First-principles data

| Crystal | Symmetry | Theory | Remark | Total moment μ_tot [μB per formula unit] |
|---|---|---|---|---|
| Sc6MgNi2 | Immm | r2SCAN meta-GGA | - | 0.00 |
| LiLa2FeO6 | R-3, #148 | r²SCAN+U | - | 0.00 |
| 2H-silver indium oxide | - | r2SCAN meta-GGA | - | 0.00 |
| Ga(HF2)F2 | P2_1/c, #14 | r²SCAN+rVV10 | - | 0.00 |
| Sc3CoAl4 | Im-3m, #229 | PBEsol+SOC | another spin order may be lower | 1.43 |
| PdCo2Pt5Ni2 | P2/m, #10 | optB86b-vdW | another spin order may be lower | 6.88 |
| MnAgIn2Se2S2 | Fmm2, #42 | AM05 | another spin order may be lower | 4.23 |
| W7MoSe16 | P-6m2, #187 | r²SCAN+D4 | - | 0.00 |
| rhombohedral nickel trifluoride | R-3c, #167 | HSEsol | - | 1.0 |
| Fe2Pd6Cu | Fmmm | r2SCAN meta-GGA | - | 8.67 |
| Na2Cu3(SeO3)4·4H2O | P2_1/c, #14 | r²SCAN+U | - | 0.00 |
| CuSn2ZnO4 | P4/nmm | optB86b-vdW | doubtful | 0.32 |
| Pd6In2B | P4/mmm, #123 | r2SCAN meta-GGA | - | 0.00 |
| Cr2As | Fm-3m, #225 | DFT-LDA | not the ground state | 3.68 |
| Tl4Sn3Se5 | P1, #1 | r²SCAN+rVV10 | - | 0.00 |
| magnetite (ferroferric oxide) | - | DFT-LDA | - | 3.91 |
| ScHfSi | Amm2 | r2SCAN meta-GGA | the magnetic order is undecided | 0.29 |
| Na2BeF4 | Fddd | r2SCAN meta-GGA | - | 0.00 |
| ZnGe(PO4)2 | C2/m, #12 | HSE06 hybrid DFT | - | 0.00 |
| ScZrW2MoC5 | Pm, #6 | r2SCAN meta-GGA | - | 0.00 |
| MnFePt6 | Fm-3m, #225 | r2SCAN meta-GGA | not the ground state | 9.29 |
| ScPt2Co | P4/mmm, #123 | DFT-LDA | other calculations of this phase find no net moment | 1.5 |
| Cs3SrCa2Bi3 | Cmme, #67 | GGA-PBE | - | 0.00 |
| Ta2CrFe | P4_2/mmc, #131 | PBEsol+SOC | - | 0.26 |